Simulation summary

HSE06 predicts that orthorhombic Li1 Nb2 O5 [No. 63] has a formation energy of -2.6 eV/atom.

r²SCAN predicts that tetragonal Ga5 Pd1 U1 [No. 123] has a formation energy of -0.5 eV/atom.

PBEsol predicts that ZrTa2Fe3 [P4/mmm] has a formation energy of -0.2 eV/atom.

HSE06 gives orthorhombic Al1 Zn2 [No. 65] a formation energy of 0.0 eV/atom.

r2SCAN+rVV10 gives Ba2BiNbO6 [C2/m] a formation energy of -2.8 eV/atom.

r2SCAN+U gives monoclinic Cr1 F8 H2 K2 [No. 14] a formation energy of -2.6 eV/atom.

rVV10 predicts that rhombohedral As1 Ca1 Cl1 Mg1 [No. 166] has a formation energy of -1.6 eV/atom.

r²SCAN predicts that monoclinic O5 Se1 W1 [No. 9] has a formation energy of -1.6 eV/atom.

r²SCAN predicts that cubic As5 La3 O12 [No. 217] has a formation energy of -2.3 eV/atom.

r²SCAN gives D0a TaNi3 a formation energy of -0.3 eV/atom.

r2SCAN+rVV10 gives VS2 [R-3m] a formation energy of -1.0 eV/atom.

r2SCAN+rVV10 gives rhombohedral Cd1 Cl6 Rb2 Sn1 [No. 148] a formation energy of -1.7 eV/atom.

r2SCAN+U+rVV10 gives monoclinic Br4 Co1 Mn1 [No. 12] a formation energy of -1.0 eV/atom.

PBEsol predicts that monoclinic Ba3 Bi2 Li2 Na1 Sb1 [No. 8] has a formation energy of -0.8 eV/atom.

r²SCAN predicts that monoclinic Hg1 Mo1 O4 [No. 15] has a formation energy of -1.6 eV/atom.

r²SCAN predicts that hexagonal Co3 Si2 Sr1 [No. 191] has a formation energy of -0.3 eV/atom.

r²SCAN predicts that ScAl3N4 [Cm] has a formation energy of -1.6 eV/atom.

r²SCAN gives tetragonal Al2 Hg1 Sb4 Si1 [No. 121] a formation energy of -0.1 eV/atom.

AM05 predicts that epsilon-Cu3Sn [No. 63] has a formation energy of 0.0 eV/atom. Experiment gives Cu3Sn (ε) a formation enthalpy of -33 kJ/mol (298 K).

r²SCAN gives RuSiO4 [P21] a formation energy of -2.0 eV/atom.

PBEsol gives orthorhombic S2 Se2 Sr5 Te1 [No. 71] a formation energy of -2.0 eV/atom.

HSE06 predicts that hexagonal Cr1 Mo1 N4 Ta2 [No. 187] has a formation energy of -0.5 eV/atom.

vdW-DF2 predicts that orthorhombic Pt1 Ti1 Zr1 [No. 74] (remark: doubtful: it includes the strain energy of another functional's geometry) has a formation energy of -0.7 eV/atom.

AM05 predicts that orthorhombic Al1 Ru1 Ta1 [No. 63] has a formation energy of -0.4 eV/atom.

LDA predicts that tetragonal Br4 Cl2 Cs2 Te1 [No. 139] has a formation energy of -1.5 eV/atom.

r2SCAN+rVV10 gives hexagonal Al1 Cs6 K3 Sb4 [No. 194] a formation energy of -0.6 eV/atom.

r2SCAN+rVV10 gives C12H2AgCl2N4 [P2/c] a formation energy of 0.3 eV/atom.

r²SCAN gives ZrTi3B2 [P1] (P1 order with 41% unlike pairs) a formation energy of -0.5 eV/atom.

r2SCAN+rVV10 gives monoclinic Al1 K3 Te3 [No. 14] a formation energy of -1.1 eV/atom.

r²SCAN predicts that Ba3Sr2Ca2In4 [P-3m1] has a formation energy of -0.4 eV/atom.

r²SCAN gives orthorhombic Al1 Ga1 Ge2 Mn2 [No. 74] a formation energy of -0.2 eV/atom.

GAM gives cubic ordered In0.75Ga0.25Se [No. 221] a formation energy of -0.2 eV/atom.